Task: estimate the r2SCAN with HSE06 band edges result for a PdGa/O-terminated diamond(111) Schottky junction (remark: this method failed its lab check).
Answer: electron barrier 4.23 eV and hole barrier 1.06 eV

Q: What does r2SCAN with HSE06 band edges give for a NbGe2/GaSb(110) Schottky junction (remark: this method failed a lab check: a barrier's change between two contacts on one III–V crystal; this method failed a lab check: a barrier's change between two nitrides or other such compounds on Si or Ge)?
A: The electron barrier is 0.410 eV and the hole barrier is 0.128 eV.